Simulation summary

formula & space group & system & method & remark & result & measured \\
\hline
SrPdAg & P-6m2 & - & mBEEF & - & average DOS within approximately ±0.2 eV of the Fermi level 0.294 states/eV per atom; Fermi velocity averaged over the Fermi surface 8.829 10⁵ m/s & - \\
cobalt platinum germanide (CoPt$_{2}$Ge$_{4}$) & C2/m & - & vdW-DF3-opt2 & - & average DOS within approximately ±0.2 eV of the Fermi level 0.344 states/eV per atom & - \\
full-Heusler MnCo$_{2}$Si & - & +1.5% biaxial strain in the (110) plane & SCAN & - & average DOS within approximately ±0.2 eV of the Fermi level 0.290 states/eV per atom; Fermi velocity averaged over the Fermi surface 5.467 10⁵ m/s; spin polarization around the Fermi energy 97.25 %; maximum site-projected spin moment 3.161 μB & unstrained MnCo2Si (L21, Fm-3m): ordered moment 3.6 μB (for Mn) \\
Pd-Ag-Zn compound Pd$_{2}$Ag$_{2}$Zn & I4/mmm & - & r²SCAN & - & average DOS within approximately ±0.2 eV of the Fermi level 0.231 states/eV per atom & - \\
lutetium osmium hydride LuOsH6 & R-3m, No. 166 & - & r²SCAN & - & average DOS within approximately ±0.2 eV of the Fermi level 0.112 states/eV per atom; spin polarization around the Fermi energy -62.89 % & - \\
HfV2SSe5 & P3m1 & - & LDA & - & average DOS within approximately ±0.2 eV of the Fermi level 0.650 states/eV per atom; spin polarization around the Fermi energy 23.93 %; maximum site-projected spin moment 1.006 μB & - \\
Pd-Au-Cu compound Pd$_{6}$AuCu & P4/mmm & +2.4% uniaxial strain along [001], other dimensions held & GGA-PBEsol & - & average DOS within approximately ±0.2 eV of the Fermi level 1.063 states/eV per atom; strain energy per atom 6.159 meV/atom; uniaxial stress (tension positive) 5.462 GPa & - \\
cadmium lead telluride (Cd$_{3}$PbTe$_{4}$) & Pm$\bar{3}$m & on the lattice of Hg3PbTe4 & GGA-PBEsol & - & average DOS within approximately ±0.2 eV of the Fermi level 0.272 states/eV per atom & - \\
Ag-Al compound AgAl$_{7}$ & P4/mmm & - & r2SCAN+SOC & doubtful & average DOS within approximately ±0.2 eV of the Fermi level 0.348 states/eV per atom & - \\
W$_{3}$NbC$_{2}$N$_{2}$ & Pmm2 & - & LAK & - & average DOS within approximately ±0.2 eV of the Fermi level 0.252 states/eV per atom & - \\
SrInZn2Ga & Imm2 & - & r²SCAN & - & average DOS within approximately ±0.2 eV of the Fermi level 0.325 states/eV per atom; orientationally averaged unscreened plasma frequency 5.646 eV; orientation-averaged ρλ product 14.57 10⁻¹⁶ Ω m² & - \\
V5Pd & Cmmm & -2.25% uniaxial strain along [001] & r2SCAN+rVV10 & - & average DOS within approximately ±0.2 eV of the Fermi level 0.826 states/eV per atom; strain energy per atom 4.778 meV/atom; uniaxial stress (tension positive) -5.169 GPa & - \\
Co-Cu-Al compound CoCuAl & P2$_{1}$/m & - & LDA & - & average DOS within approximately ±0.2 eV of the Fermi level 0.983 states/eV per atom; spin polarization around the Fermi energy -58.03 %; maximum site-projected spin moment 1.240 μB & - \\
Hf-Ir-Al compound HfIrAl$_{2}$ & Cmcm & (010) face, 9.6 Å film & GGA-PBEsol & - & average DOS within approximately ±0.2 eV of the Fermi level 0.477 states/eV per atom & - \\
lanthanum copper oxide (LaCuO) & P4/nmm & - & HSE & - & average DOS within approximately ±0.2 eV of the Fermi level 0.181 states/eV per atom & - \\
Zn2In3 & P-3m1 & - & r2SCAN+SOC & - & average DOS within approximately ±0.2 eV of the Fermi level 0.383 states/eV per atom & - \\